Q: What does mBEEF give for Zn2Se3O in Pn-3m?
A: The unit cell volume is 219.5 Å³ and the number of formula units Z is 2.

Task: estimate the MACE-MPA-0 (machine-learned potential) result for ZnHf4C2S in P-6m2.
Answer: unit cell volume (Z = 1) 126.3 Å³

Task: estimate the r²SCAN result for CuPdMo2 in P4/nmm.
Answer: unit cell volume (Z = 20) 1162 Å³

Q: What does r²SCAN give for CuLa2 in I4/mmm?
A: The unit cell volume is 173.8 Å³, the number of formula units Z is 2 and the volume per atom is 28.96 Å³.

Q: What does r²SCAN+U give for Cs4LaNp3O12 in I4/mmm?
A: The unit cell volume is 695.6 Å³ and the number of atoms in the cell is 40.

Task: estimate the r²SCAN result for TiSmO2N in Pmn21.
Answer: unit cell volume 236.2 Å³, number of formula units Z 4 and volume per atom 11.81 Å³

Task: estimate the r²SCAN result for AlGa2InO6 in Pna21.
Answer: unit cell volume (40 atoms) 433.2 Å³ and volume per atom 10.83 Å³

Q: What does rev-vdW-DF2 give for SnBr2 in P-3m1?
A: The unit cell volume (3 atoms) is 102.4 Å³.

Q: What does PBE give for AlScO3 in R3m?
A: The unit cell volume (hexagonal axes, Z = 3) is 159.7 Å³.

Task: estimate the r²SCAN result for Ga4Mn in Im-3m.
Answer: unit cell volume (Z = 2) 172.7 Å³

Task: estimate the PBEsol result for Sn2Ru in P42/mnm.
Answer: unit cell volume (Z = 2) 140.4 Å³

Task: estimate the MACE-MPA-0 (machine-learned potential) result for In5AsP3Sb in P1.
Answer: unit cell volume 287.4 Å³ and number of formula units Z 1

Q: What does MACE-MPA-0 (machine-learned potential) give for Sn2GeSiO8 in P2/m?
A: The unit cell volume is 128.0 Å³, the number of formula units Z is 1 and the volume per atom is 10.67 Å³.

Task: estimate the OFR2 result for PbSc2Sb in Cmcm.
Answer: unit cell volume (Z = 4) 396.2 Å³

Task: estimate the MS2 result for Sb5O7I in P21/c.
Answer: unit cell volume 1007 Å³ and number of atoms in the cell 52

Task: estimate the MACE-MPA-0 (machine-learned potential) result for SrSi2 in I4/mmm.
Answer: unit cell volume (6 atoms) 168.8 Å³

Q: What does SevenNet-l3i5 (machine-learned potential) give for Ru4SiGe in P-6m2?
A: The unit cell volume (6 atoms) is 82.26 Å³.

Task: estimate the r²SCAN result for K3ScV2O8 in P-3m1.
Answer: unit cell volume (14 atoms) 212.8 Å³

Q: What does r²SCAN+D3(BJ) give for Ga4Te3Se in P3m1?
A: The unit cell volume (8 atoms) is 231.3 Å³ and the volume per atom is 28.92 Å³.

Task: estimate the LDA result for wurtzite AlAs.
Answer: unit cell volume 89.50 Å³, number of atoms in the cell 4 and volume per atom 22.38 Å³

Q: What does PBEsol give for Ga3AlSb2As2 in Pm?
A: The unit cell volume is 204.4 Å³ and the number of formula units Z is 1.

Task: estimate the r²SCAN result for NiRu3Pt3 in Pnma.
Answer: unit cell volume (28 atoms) 391.7 Å³

Q: What does PET-OMAD-S (machine-learned potential) give for GaPdBaGe2 in Fmm2?
A: The unit cell volume (Z = 4) is 425.5 Å³ and the volume per atom is 21.28 Å³.

Task: estimate the LAK result for Ga5Y3O12 in Ia-3d.
Answer: unit cell volume (Z = 8) 1904 Å³

Q: What does r²SCAN+rVV10 give for chalcopyrite LiInSe2 in I-42d?
A: The unit cell volume is 413.4 Å³ and the number of atoms in the cell is 16.

Task: estimate the HSE06 result for Sn5Ni4Ge3 in P-43m.
Answer: unit cell volume 218.7 Å³ and number of atoms in the cell 12

Task: estimate the r²SCAN+rVV10 result for TaNaTe2 in P63/mmc.
Answer: unit cell volume (8 atoms) 198.5 Å³ and volume per atom 24.81 Å³

Q: What does PBE give for GaP in R-3m?
A: The unit cell volume (hexagonal axes, Z = 6) is 257.0 Å³.

Q: What does PET-OMat-S (machine-learned potential) give for Sn3Cu in P63/mmc?
A: The unit cell volume (8 atoms) is 200.5 Å³.

Task: estimate the PET-OMat-S (machine-learned potential) result for AlGaIn2P4 in Cm.
Answer: unit cell volume 377.1 Å³, number of formula units Z 2 and volume per atom 23.57 Å³

Q: What does PBEsol give for PbAgCuTe3 in P1?
A: The unit cell volume (6 atoms) is 186.5 Å³ and the volume per atom is 31.09 Å³.

Q: What does r²SCAN+rVV10 give for Ag3NaCl4 in I-42m?
A: The unit cell volume (Z = 2) is 359.2 Å³.